Calculated properties

Sn2HgBi2 (P-1), (100) surface plane, 4.4 Å film by DFT (PBEsol) → average nearest-neighbor distance 2.923 Å, geometric slab thickness excluding atomic radii 3.786 Å, shortest interatomic distance d_min 2.852 Å
MgCu6Zn6 (Immm) by DFT (r2SCAN) → nearest-neighbour spacing d(Cu–Cu) 2.46 Å, shortest Cu–Zn bond length 2.47 Å, shortest Mg–Zn bond length 2.86 Å
V2Ga (Cmcm) by DFT-LDA (remark: doubtful: the cells may differ in a second way, such as a distortion that only some of them made, so their differences needn't come from the stated change) → formation energy -0.22 eV per atom
ScMgAuIn (F-43m) by DFT (r2SCAN) → calculated E_g 0.00 eV
double perovskite Sr2InNbO6 (P2_1/c), W replacing Nb by r2SCAN with HSE06 band edges → unpaired-spin count for q = +1 0.00, unpaired-spin count for q = 0 1, unpaired-spin count for q = -1 2
RuCu2 (P-3m1) by hybrid DFT (HSE06) → electronic DOS in a window of about ±0.2 eV centered on the Fermi energy 0.477 states/eV per atom, mean Fermi speed 7.021 10⁵ m/s
Sr2LaIrO6 (C2/m) by DFT (r2SCAN) → elastic constant C44 55.4 GPa, elastic constant C55 65.6 GPa, elastic constant C66 12.5 GPa, elastic constant C15 17.4 GPa, elastic constant C25 -23.8 GPa, elastic constant C35 -19.7 GPa
Zr4CoPt (P4/mcc), (101) surface, 4.1 Å film by hybrid DFT (HSE06) → workfunction 3.46 eV
Sr7Mn4O13 (P2_1/c) by hybrid DFT (HSE06) → calculated lowest direct bandgap 3.65 eV
CaIr12B6 (R-3m) by DFT (r2SCAN) → interband contribution to ε_2 at 0.5 eV 79, interband contribution to ε_2 at 0.75 eV 42, interband contribution to ε_2 at 1 eV 32, interband contribution to ε_2 at 1.25 eV 27, interband contribution to ε_2 at 1.5 eV 29, interband contribution to ε_2 at 2 eV 27
MgHgSi2As4 (I-4) by G0W0@r2SCAN (with r2SCAN's spin-orbit coupling added) → calculated spin-orbit-corrected G0W0 minimum direct gap 1.60 eV, calculated G₀W₀+SOC gap difference E_g(direct) − E_g(fundamental) 0.00 eV
Y2ReB6 (Pbam) by DFT (r2SCAN) → K_0 212 GPa
Y3InB (Pm-3m) by DFT (r2SCAN) → L* 67, a* (CIELAB colour) 8, b* (CIELAB color) -18, C*_ab 20
La2GaAl (P2_1/m) by DFT (r2SCAN) → plasma frequency ω_p 2.41 eV, v_F,rms 3.09 ×10⁵ m/s, ρλ 29.9 ×10⁻¹⁶ Ω m², min. plasma freq. 2.07 eV, max. plasma freq. 2.81 eV, ρλ product along the best axis 21.6 ×10⁻¹⁶ Ω m²
Sc2O2(SeO3) (P2_1/c), (100) surface plane, O-terminated, with Se beneath, from the bulk band edges by hybrid DFT (HSE06) → valence band maximum below the vacuum level 7.52 eV
BaLaPt (P-3m1) by r2SCAN+rVV10 → number of electrons in occupied 5d states per Pt atom 9.0, occupied Pt 5d band center relative to the Fermi level -3.61 eV
B2 IrAl by DFT (r2SCAN) → shear modulus 131 GPa, Young's modulus 335 GPa
LaZnAl2Ga (I4mm) by PET-OMAD-S (machine-learned potential) → G_VRH 37.70 GPa, Young's modulus (Voigt–Reuss–Hill average) 96.32 GPa, second-order elastic constant C11 112.0 GPa, second-order elastic constant C12 54.68 GPa, second-order elastic constant C13 49.07 GPa, second-order elastic constant C33 119.5 GPa
P63/mmc Tb(0001) on P3121 BiPO4(10-10) by r2SCAN+rVV10 → shortest interatomic distance across the interface 2.19 Å
ZrNi2Ga on ZnO(0001) by DFT (r2SCAN) → interface energy -1.79 J/m^2
SiN2 (Pa-3), +1.2% uniaxial strain along [001] by hybrid DFT (HSE06) → calculated lowest direct band-gap energy E_dir 7.339 eV, elastic strain energy 2.273 meV/atom, longitudinal stress in uniaxial tension (+) or compression (−) 8.700 GPa
BaSrTa2O7 (Immm) by DFT (r2SCAN) → energy above hull (E_hull) 0.0 meV/atom, E_coh per atom 6.93 eV per atom, volumetric mass density 7.31 g/cc, spin-orbit-corrected formation energy per atom -3.328 eV per atom
cubic silicon nitride, P replacing N by r2SCAN with HSE06 band edges (remark: further charges may be stable) → (4+/2+) defect level above the top of the valence band 1.22 eV, (4+/2+) defect level below the bottom of the conduction band 3.53 eV, (2+/1+) defect level above the top of the valence band 1.23 eV, (2+/1+) defect level below the bottom of the conduction band 3.52 eV, (1+/0) defect level above the top of the valence band 1.78 eV, donor ionization energy (1+/0) 2.97 eV
SnPtSe4 (C2/m), sheet, 3 layers by r2SCAN+rVV10 → cleavage energy 0.30 J/m^2
SrMg2In4Al (R-3m) by DFT (r2SCAN) → 400–700 nm absorption cross section per volume of a sphere in water in the small-particle limit 8.4 μm²/μm³, 700–1350 nm absorption cross section per volume of a sphere in water in the small-particle limit 2.1 μm²/μm³
Ba3Cd2Bi2Sb2 (C2/m) by r2SCAN+rVV10 → shear modulus 20 GPa, Young's modulus 50 GPa
Ag2CuPS4 (I-4), electrons by HSE06+SOC → Seebeck coefficient at 600 K and a carrier concentration of 1e+18 cm⁻³ -406 μV/K, Seebeck coefficient at 600 K and a carrier concentration of 1e+19 cm⁻³ -217 μV/K, Seebeck coefficient at 600 K and a carrier concentration of 1e+20 cm⁻³ -88 μV/K
Al2SnO4 (Ama2), at 300 K by DFT (r2SCAN) → phonon thermal conductivity 5.4 W/(m·K), phonon thermal conductivity of the isotopically pure crystal 5.4 W/(m·K), lattice thermal conductivity at a crystallite size of 100 nm 3.7 W/(m·K), lattice contribution to the thermal diffusivity 2.6 mm²/s, C_V per unit volume 2.07 MJ/(m³ K), heat-capacity-weighted anharmonic linewidth-to-frequency ratio in percent 1.6
C24H20BCs (cesium tetraphenylborate) (I-42m) by r2SCAN+rVV10 → energy above hull (E_hull) 133 meV/atom, E_coh per atom 5.23 eV per atom, volumetric mass density 1.49 g/cc
Ta4AlC3(0001) on BiGaO3(001) by r2SCAN+rVV10 with HSE06 band edges (remark: this method failed a lab check: a barrier's change between two metals on one substrate) → n-type SBH 0.830 eV, p-type SBH 2.11 eV
ScHfAl2 (P4/mmm) by DFT (r2SCAN) → DOS at the Fermi level (SOC included) 0.52 per eV per atom, E_coh with spin-orbit coupling 4.69 eV per atom
Hf2FeGa (P4/mmm) by DFT (r2SCAN) → relative change in magnetic moment per unit volumetric strain, (dM/M)/(dV/V) 1.57, bulk modulus 134 GPa